r2SCAN meta-GGA run on SmPtSn(100) slab in Pnma, no. 62, Sm-terminated, with Sn beneath finished: vacuum work function = 2.60 eV
DFT-LDA run on ZrSi2 (zirconium disilicide) in I4/mmm, no. 139 finished: calculated E_g = 0.00 eV [measured: ZrSi2 (phase not stated): band gap = 0 eV (metallic, no gap)]
r2SCAN meta-GGA run on BaZrGe3O9 in P-6c2 (remark: signs depend on the cell's orientation) finished: piezoelectric strain coefficient d22 = 0.6 pC/N
r2SCAN meta-GGA run on Ni5Rh4Ir in C2/m, no. 12 finished: magnetization M = 0.72 μB/atom
r2SCAN meta-GGA run on SrAgIn3 in I4mm finished: bulk modulus = 49 GPa
PBEsol+DMFT at 600 K with a fixed double counting, paramagnetic run on NbMo6S8 in R-3, no. 148, double counting: fixed, bands: pbesol, kelvin: 600 finished: paramagnetic DMFT band gap = 0.0 eV, DFT+DMFT mass enhancement factor = 2.75, γ_DMFT per f.u. = 52.6 mJ/(mol K²), largest persistent on-site moment along one axis in the paramagnetic DMFT solution = 1.49 Bohr magnetons, largest unscreened (instantaneous) local moment along one axis within DMFT = 2.10 Bohr magnetons [measured: NbMo6S8 (Chevrel phase, R-3): band gap = 0 eV (a metal, no gap)]
r2SCAN, for the best-conducting or the mean polarisation run on Cs3KGe in I-43m, no. 217, wavelength: 555, thickness: 200 (remark: above a zero of ε1 at 1.74 eV that is too damped to count) finished: lowest plasmon excitation energy (polarization-averaged or polarized along the best-conducting direction) = 3.61 eV
r2SCAN meta-GGA run on Ru2CoPt4Al in P4/mmm, on the lattice of Ru2CoPt4Cu finished: magnetization M = 0.49 μB/atom